Calculated properties

According to HSE06 + spin-orbit coupling, an InGaSb (In fraction 0.1875)/In$_{0.25}$Al$_{0.0625}$Ga$_{0.6875}$Sb heterostructure, coherently strained to (001)-oriented InAs$_{0.875}$Sb$_{0.125}$ has an electron barrier from the first layer into the second of 0.0592 eV, a hole barrier from the first layer into the second of 0.00341 eV, a calculated first layer's gap of 0.404 eV and a calculated second layer's gap of 0.467 eV. At the HSE06 + spin-orbit coupling level, AlAs0.75P0.125Sb0.125/GaP0.125Sb0.875 on InP(110) shows an electron barrier from the first layer into the second of 0.0436 eV, a hole barrier from the first layer into the second of -1.01 eV, a calculated first layer's gap of 1.59 eV and a calculated second layer's gap of 0.630 eV. According to HSE06 + spin-orbit coupling, a GaAs/In$_{0.1875}$Ga$_{0.8125}$As$_{0.0625}$P$_{0.9375}$ heterostructure, coherently strained to (001)-oriented GaAs has an electron barrier from the first layer into the second of 0.221 eV, a hole barrier from the first layer into the second of 0.315 eV, a calculated first layer's gap of 1.304 eV and a calculated second layer's gap of 1.841 eV. According to HSE06 + spin-orbit coupling, an In$_{0.25}$Al$_{0.3125}$Ga$_{0.4375}$N/AlGaN (Al fraction 0.125) heterostructure, coherently strained to (0001)-oriented GaN has an electron barrier from the first layer into the second of 0.463 eV, a calculated first layer's gap of 2.904 eV and a calculated second layer's gap of 3.466 eV. At the HSE06 + spin-orbit coupling level, a GaAsSb (Sb fraction 0.8125)/InAlAs (In fraction 0.125) heterostructure, coherently strained to (001)-oriented In$_{0.375}$Al$_{0.625}$As shows an electron barrier from the first layer into the second of -0.0822 eV, a hole barrier from the first layer into the second of 1.19 eV, a calculated first layer's gap of 0.673 eV and a calculated second layer's gap of 1.78 eV. According to HSE06 + spin-orbit coupling, a Ge/AlAsP (P fraction 0.625) heterostructure, coherently strained to (110)-oriented Ge (remark: this method failed a lab check: barrier for electrons) has an electron barrier from the first layer into the second of -0.166 eV. According to HSE06 + spin-orbit coupling, an InAsP (P fraction 0.625)/InAlAs (In fraction 0.5) heterostructure, coherently strained to (001)-oriented InP has an electron barrier from the first layer into the second of 0.403 eV, a hole barrier from the first layer into the second of 0.070 eV, a calculated first layer's gap of 0.956 eV and a calculated second layer's gap of 1.429 eV. At the a dielectric-dependent hybrid + spin-orbit coupling level, a PbSn$_{0.25}$Ti$_{0.75}$O$_{3}$/AgNbO$_{3}$ heterostructure, coherently strained to (001)-oriented AgNbO$_{3}$ (remark: this method failed a lab check: barrier for electrons) shows an electron barrier from the first layer into the second of -0.462 eV. According to HSE06 + spin-orbit coupling, a ZnCdSe (Zn fraction 0.375)/Zn$_{0.6875}$Cd$_{0.3125}$Se$_{0.25}$Te$_{0.75}$ heterostructure, coherently strained to (001)-oriented InP has an electron barrier from the first layer into the second of 0.747 eV, a hole barrier from the first layer into the second of -0.838 eV, a calculated first layer's gap of 1.62 eV and a calculated second layer's gap of 1.53 eV. According to HSE06 + spin-orbit coupling, an InGaAs (In fraction 0.375)/AlAsSb (Sb fraction 0.1875) heterostructure, coherently strained to (001)-oriented In$_{0.25}$Ga$_{0.75}$As has an electron barrier from the first layer into the second of 0.547 eV, a hole barrier from the first layer into the second of 0.331 eV, a calculated first layer's gap of 0.770 eV and a calculated second layer's gap of 1.65 eV. According to HSE06 + spin-orbit coupling, an AlGaAs (Al fraction 0.75)/Al$_{0.5625}$Ga$_{0.4375}$As$_{0.75}$P$_{0.25}$ heterostructure, coherently strained to (001)-oriented Al$_{0.25}$Ga$_{0.75}$As has an electron barrier from the first layer into the second of -0.0309 eV, a hole barrier from the first layer into the second of -0.0375 eV, a calculated first layer's gap of 1.97 eV and a calculated second layer's gap of 1.90 eV. According to HSE06 + spin-orbit coupling, a GeSn (Sn fraction 0.09375)/SiGe (Ge fraction 0.78125) heterostructure, coherently strained to (001)-oriented Ge has an electron barrier from the first layer into the second of 0.020 eV, a hole barrier from the first layer into the second of 0.333 eV, a calculated first layer's gap of 0.459 eV and a calculated second layer's gap of 0.813 eV.